MnNiP4 (#10) | SevenNet-l3i5 (machine-learned potential) | polycrystalline shear modulus in the Voigt-Reuss-Hill approximation: 48.55 GPa | isotropic Young's modulus in the Voigt–Reuss–Hill (VRH) scheme: 130.3 GPa | νH: 0.342 | polycrystalline longitudinal sound velocity: 6.412 km s⁻¹ | aggregate shear-wave velocity VS: 3.139 km s⁻¹ | Debye temperature from elastic constants: 442.6 K
Cr2ZnB (#194) | r²SCAN | lowest optical phonon frequency at Γ (imaginary shown as negative): 93.06 cm^-1
LaYPd4Sn2 (#166) | r²SCAN | density of states at the Fermi level: 0.55 per eV per atom
InCr4S8 (F-43m) | r²SCAN | electric field gradient Vzz at In: 0.00 ×10²¹ V/m² | electric field gradient Vzz at Cr: -0.54 ×10²¹ V/m² | Cr quadrupolar asymmetry parameter ηQ: 0.00 | modulus of the chromium nuclear quadrupole coupling e²Qq/h: 1.95 MHz | highest NQR transition frequency for Cr: 0.976 MHz